Computed values

r2SCAN+D3(BJ) run on anti-ThCr2Si2-type La2BiO2, N replacing O, substitution level 1/10 finished: ΔE_sub = 4.33 eV
HSE06 run on NiZrO3 (space group R-3), +1.5% isotropic strain within the (10-10) plane finished: lowest zone-centre optic mode frequency (negative when imaginary) = 161.6 1/cm
r2SCAN+U run on Fe3TeO8 (space group P2) finished: fully spin-polarised energy range at the top of the valence band = 0.24 eV, width of the fully spin-polarized energy window above the CBM = 1.64 eV
r2SCAN run on Ba2RhIrIn4 (space group Amm2) finished: plasma frequency = 3.65 eV, Fermi velocity vF (rms) = 5.50 ×10⁵ m/s, electrical resistivity times electron MFP = 21.7 ×10⁻¹⁶ Ω m², smallest principal plasma frequency = 2.73 eV, Drude plasma energy (maximum over directions) = 4.25 eV, product of bulk resistivity and mean free path (ρ0λ) along the optimal axis = 16.5 ×10⁻¹⁶ Ω m²
r2SCAN run on HfTi4In (space group Cmmm) finished: magnitude of the In quadrupole coupling constant = 127 MHz, highest NQR transition frequency for In = 21.2 MHz
r2SCAN+rVV10 run on La2Sc2CBi2 (space group I4/mmm) finished: unscreened plasma energy of the conduction electrons = 2.52 eV, minimum unscreened plasma energy over polarizations = 2.27 eV, lowest-energy plasmon = 13.77 eV, total solar absorptance of an opaque surface = 59 %, visible light transmittance of a 10 nm film = 38 %, width of the hyperbolic frequency range = 0.00 eV
BLYP run on Ti2AuNiCu2In2 (space group P-4m2), on the lattice of Zr2AuNiCu2In2 finished: calculated bandgap = 0.00 eV
r2SCAN run on CaRuIrGe2 (space group I-4m2) finished: ⟨V_Bader⟩(Ca) = 13.4 Å^3, ⟨V_Bader⟩(Ru) = 19.4 Å^3, ⟨V_Bader⟩(Ir) = 22.6 Å^3, ⟨V_Bader⟩(Ge) = 17.3 Å^3
PET-OMat-S (machine-learned potential) run on W2Mo2CrC5 (space group Amm2), -4.5% isotropic strain within the (001) plane finished: strain energy per atom = 115.1 meV/atom, average in-plane normal stress (+ tensile, − compressive) = -43.24 GPa
r2SCAN+U run on Hg4NiF10 (space group C2/m) finished: formation energy relative to the convex hull = 62 meV/atom, D_calc = 8.58 g/cm3, ΔEf with SOC = -1.684 eV per atom
r2SCAN run on L12 Mn3Ir(111) slab (space group Pm-3m), outermost layer Mn3Ir, subsurface Mn3Ir finished: local magnetic moment of the topmost Mn atoms = 3.95 Bohr magnetons
r2SCAN+U run on Cs2PaNp3O12 (space group P-1) finished: total spin magnetic moment with spin-orbit coupling = 1.90 μB per formula unit
r2SCAN with HSE06 band edges run on InAlP2 (110) with an Os overlayer (remark: this method failed a lab check: a barrier's change between two contacts on one III–V crystal; this method failed a lab check: a barrier's change between two nitrides or other such compounds on Si or Ge) finished: n-type barrier height = 0.806 eV, p-type barrier height = 1.43 eV
r2SCAN+rVV10 run on W3S7 (space group C2) finished: ΔEf = -0.81 eV per atom
HSE06 run on diamond-cubic elemental silicon, N(i) diffusion, singly negative finished: migration energy Em for 3D transport = 0.48 eV
r2SCAN run on CaSc2Ga9 (space group P4/mmm) finished: reflectance at 450 nm = 73 %, reflectance at 550 nm = 75 %, reflectance at 633 nm = 73 %, reflectance at 650 nm = 73 %
r2SCAN+rVV10 with HSE06 band edges run on I4/mmm Pr2O2Te(103) on P4mm BaTiO3(210) (remark: 4f levels left out) finished: valence-band edge of Pr2O2Te above that of BaTiO3 = 2.05 eV, conduction-band edge of Pr2O2Te above that of BaTiO3 = 1.01 eV
r2SCAN+rVV10 with HSE06 band edges run on cubic CuI (110)/CuBS2 (110) heterojunction finished: valence-band edge of CuI above that of CuBS2 = 1.12 eV, conduction-band edge of CuI above that of CuBS2 = 0.943 eV
LDA run on In3AlSbP3 (space group Pmm2) finished: ΔEf = -0.23 eV per atom
r2SCAN+U run on NiPtO3 (space group R-3) finished: B/G ratio = 2.57, longitudinal sound velocity vL = 5.71 km s⁻¹, vt = 2.89 km s⁻¹, Debye sound velocity vD = 3.24 km s⁻¹, ΘD = 440 K, κ_min = 1.3 W/(m·K)
r2SCAN+rVV10 with HSE06 band edges run on cubic SrZrO3 (100)/TeO2 (101) heterojunction finished: valence-band edge of SrZrO3 above that of TeO2 = 0.0521 eV, conduction-band edge of SrZrO3 above that of TeO2 = 0.776 eV
r2SCAN+U run on La4CuMn3O12 (space group P-1) finished: worst-axis resistivity scaling figure of merit ρ0 × λ = 344 ×10⁻¹⁶ Ω m², current spin polarization = 100 %
r2SCAN+rVV10 with HSE06 band edges run on monolayer h-BN on PtTe finished: n-type barrier height = 3.525 eV, p-type barrier height = 2.096 eV
r2SCAN run on Sr2Al3Ge (space group Pmm2) finished: interband contribution to ε2 at 3 eV = 16, interband contribution to ε2 at 5 eV = 5.5